## F6 In1 Na1 Sr1 [P312, No. 149], keeping the NaSrGaF6 lattice
PET-MAD-S 1.6 (machine-learned potential) results
lowest optical phonon at the zone centre (negative if imaginary): -32.01 cm⁻¹

## Br1 I1 Sn1 [Pnma, No. 62], (001) biaxial strain, ε = +1%
GW (G₀W₀@HSE06) results
calculated smallest direct gap: 3.657 eV

## Ir4 Pd1 Ti11 [Cc, No. 9], dopants on mutually distant sites
HSEsol results
density of states within about 0.4 eV of the Fermi level: 0.790 states/eV per atom

## NaBeAs [P63/mmc]
DFT (r2SCAN) results
electrons per atom (filled shells, As 4s): 1.3
band centre from the valence band top (filled shells, As 4s): -10.44 eV
electrons per atom (filled shells, As 4p): 4.0
band centre from the valence band top (filled shells, As 4p): -2.22 eV

## Ag1 Ga2 Ni2 [P-3m1, No. 164]
DFT (r2SCAN) results
density of states within about 0.2 eV of the Fermi level: 0.444 states/eV per atom

## As1 Fe1 Se1 [P21/c, No. 14]
DFT (r2SCAN) results
elastic constant (C46): -21.1 GPa

## As1 Ga5 P1 Sb3 [Imm2, No. 44]
DFT (PBEsol) results
lowest optical phonon at the zone centre (negative if imaginary): 44.75 cm⁻¹
mean lattice thermal conductivity at 300 K: 14.08 W/(m K)
mean lattice thermal conductivity at 300 K with a single isotope of each element: 14.29 W/(m K)

## Al6 Mg5 O14 [P-1, No. 2]
hybrid DFT (HSE06) results
calculated band gap: 6.73 eV